First-principles data

Compound & Symmetry & Method & Remark & Net magnetic moment [μB/formula unit] \\
\hline
Bi$_{4}$GeTe$_{7}$ & P-3m1 & r2SCAN+D4 & - & 0.00 \\
ScSrGe & P4/nmm & DFT (r2SCAN) & the magnetic order is undecided & 1.00 \\
Ti₂CaBaO₆ & No. 107 & hybrid DFT (HSE06) & - & 0.00 \\
VNbS$_{4}$ & Pmma & HSE06+D3 & the magnetic order is undecided & 0.00 \\
Si$_{2}$As$_{2}$O$_{7}$ & P-1 & r2SCAN+rVV10 & - & 0.00 \\
scandium orthoniobate & I4$_{1}$/a & hybrid DFT (HSE06) & - & 0.00 \\
Sc$_{2}$NiSiO$_{6}$ & R-3 & DFT (r2SCAN) & another spin order may be lower & 2.0 \\
AuPdMn$_{2}$Sb$_{2}$ & P-4m2 & DFT (PBEsol) & another spin order may be lower & 8.97 \\
AuPN$_{2}$ & Fdd2 & DFT (r2SCAN) & - & 0.00 \\
ZnVSe$_{2}$ & P-4m2 & HSE06+D3(BJ) & - & 0.00 \\
CdCsSbTe$_{3}$ & Cmcm & r2SCAN+rVV10 & - & 0.00 \\
Mn2S3 & R-3 & DFT (r2SCAN) & - & 0.00 \\
Al$_{5}$Ga$_{3}$Zn$_{4}$O$_{16}$ & P1 & hybrid DFT (HSE06) & - & 0.00 \\
antiperovskite Ni$_{3}$MgC & - & optB86b-vdW & - & 0.00 \\
ErGa2 & P6/mmm & DFT (r2SCAN) & doubtful: it relaxed to a cell whose proportions differ from the given one's by over 8%; other calculations of this phase find no net moment & 2.66 \\
L12 Cu$_{3}$Fe & - & DFT (PBE) & not the ground state & 2.60 \\
HfZnCdS$_{4}$ & Imma & r2SCANh & - & 0.00 \\
CoMnGe$_{2}$ & Cmcm & DFT (r2SCAN) & - & 0.00 \\
Be4As2S & P42/nmc & r2SCAN+rVV10 & - & 0.00 \\
RbTl3U2Se6 & C2/m & r2SCAN+rVV10 & - & 0.00 \\
GaAg$_{23}$BAs$_{7}$S$_{32}$ & Cm & r2SCANh & - & 0.00 \\
Co$_{9}$NbTa$_{2}$ & P-3m1 & DFT (r2SCAN) & - & 5.44 \\
Mg$_{2}$Mn$_{6}$CN & P4/mmm & TPSS & - & 12.76 \\
VCuO$_{4}$ & Pbcn & r2SCAN+U & - & 0.00 \\
NeCoF3 & Cmmm & r2SCAN+U & - & 0.00 \\
AlGaP$_{2}$ & P-4m2 & r2SCAN+rVV10 & - & 0.00 \\
Ag3CuCl8 & C2/m & r2SCAN+U+rVV10 & - & 0.00 \\
Pt$_{2}$Bi$_{5}$O$_{12}$ & C2/m & DFT (r2SCAN) & - & 0.00 \\
Cu$_{4}$O$_{9}$P$_{2}$ & P-1 & DFT (r2SCAN) & - & 0.00 \\
CrNaCsF$_{6}$ & Imma & PBE+U & - & 0.00 \\
Ga$_{14}$Zn$_{3}$Ta$_{2}$Ge & R-3m & DFT (r2SCAN) & - & 0.00 \\
Cu$_{2}$TiHf & Pmmn & DFT (r2SCAN) & - & 1.46 \\